PBEsol run on YScS2 in I41/amd finished: unit cell volume = 300.8 Å³, number of formula units Z = 4
PBE+D3(BJ) run on rock-salt CdO finished: unit cell volume (8 atoms) = 107.1 Å³, volume per atom = 13.38 Å³
PBEsol run on LaZr₄Ru₃Sn in P4/nmm finished: unit cell volume (Z = 2) = 375.7 Å³
mBEEF run on SrBi₂S₆ in P3̄1m finished: cell volume V (9 atoms) = 257.4 Å³
PBEsol run on LaCBr in C2/m finished: conventional cell volume = 304.7 Å³, number of formula units Z = 4, volume per atom = 25.39 Å³
PET-OMAD-S (machine-learned potential) run on Zn2Pt5Cu in I4/mmm finished: unit cell volume = 225.9 Å³, number of atoms in the cell = 16, volume per atom = 14.12 Å³
r²SCAN run on Pt₂GeSi in P4/nmm finished: unit-cell volume = 122.1 Å³, number of formula units Z = 2
HSE06 run on Na₂SiAsP in Ima2 finished: unit-cell volume (Z = 4) = 459.8 Å³
PBEsol run on alpha-quartz SiO₂ in P3₂21 finished: unit cell volume (9 atoms) = 116.1 Å³
r²SCAN run on Ge₃Si₃N₈ in P6̄ finished: cell volume = 158.6 Å³, number of formula units Z = 1
BEEF-vdW run on ThNiP in I4₁md finished: cell volume = 222.7 Å³, number of formula units Z = 4
r²SCAN run on CaLaAl₂Si₂ in P6̄m2 finished: conventional cell volume (Z = 1) = 136.4 Å³, volume per atom = 22.74 Å³
PET-OMat-S (machine-learned potential) run on AuAg₈ in I4/mmm finished: volume of the conventional unit cell (18 atoms) = 321.3 Å³
r²SCAN run on Ba₂CaUO₆ in P2₁/c finished: cell volume V = 327.6 Å³, number of formula units Z = 2, volume per atom = 16.38 Å³
r²SCAN run on Mn₂Pd₉As in P4/mmm finished: unit cell volume = 178.9 Å³, number of atoms in the cell = 12
PET-OMat-S (machine-learned potential) run on ZrSi₂O₆ in C222 finished: unit cell volume (Z = 2) = 313.7 Å³
r2SCAN+D3(BJ) run on CuSe in P4/nmm finished: conventional cell volume = 74.37 Å³, number of atoms in the cell = 4
r2SCAN+D3(BJ)-ATM+SOC run on BaMgIn₃ in I4̄m2 finished: unit cell volume = 290.0 Å³, number of formula units Z = 2, volume per atom = 29.00 Å³
r²SCAN run on AcRh₆Sn₄ in P6̄m2 finished: unit cell volume = 206.2 Å³, number of atoms in the cell = 11, volume per atom = 18.75 Å³
r²SCAN run on Ag₂Si₃ in P3̄m1 finished: cell volume V (5 atoms) = 92.52 Å³
r2SCAN+rVV10 run on Li2SiTeO6 in R3 finished: conventional cell volume (hexagonal axes, Z = 3) = 261.6 Å³
PET-OMat-S+D3(BJ) (machine-learned potential) run on CaBiTe₂Br in C2/m finished: volume of the unit cell = 695.4 Å³, number of formula units Z = 4
PET-OMat-S (machine-learned potential) run on ZrW5N6 in P-31m finished: conventional cell volume (12 atoms) = 126.2 Å³
r²SCAN run on TiRuIrPt in Pmmm finished: volume of the unit cell = 57.44 Å³, number of formula units Z = 1